r2SCAN+rVV10 with HSE06 band edges predicts that P3121 Te(10-10) on P63/m Si3N4(11-20) has a band offset VBM(Te) − VBM(Si<sub>3</sub>N<sub>4</sub>) of 2.29 eV and a band offset CBM(Te) − CBM(Si<sub>3</sub>N<sub>4</sub>) of -3.09 eV.
r²SCAN gives HfMo<sub>3</sub>N<sub>2</sub> [P4mm] a mean atomic volume of 12.5 Å^3/atom.
LDA predicts that KTlAu2I4 [I222] has a mean atomic volume of 33.7 Å^3/atom.
MACE-MPA-0+D3(BJ) (machine-learned potential) gives ordered P<sub>2</sub>Te<sub>0.25</sub>Se<sub>2.75</sub> [P1] a lowest optical phonon frequency at Γ (imaginary shown as negative) of 20.15 cm⁻¹.
HSE06 gives the (1 0 0) facet of dipotassium dimolybdate [P-1] (outermost layer O, subsurface O and O, from the bulk band edges) a surface electron affinity χ of 3.43 eV.
r2SCAN+rVV10 gives a-Al<sub>0.95</sub>La<sub>0.05</sub>O<sub>x</sub> (remark: a learned potential made the glass) an average Z*(Al) of 2.76 e, an average Z*(La) of 3.88 e and an average Z*(O) of -1.88 e.
r²SCAN gives ZnGeTeO<sub>6</sub> [P312] (T = 300 K) an ω at 50% κ<sub>ph</sub> accumulation (100 nm grains) of 98 cm⁻¹ and an ω at 90% κ<sub>ph</sub> accumulation (100 nm grains) of 347 cm⁻¹.
r²SCAN gives ZrTa<sub>3</sub>N<sub>6</sub> [P2<sub>1</sub>/m] a worst-axis ρ<sub>0λ</sub> of 111 ×10⁻¹⁶ Ω m².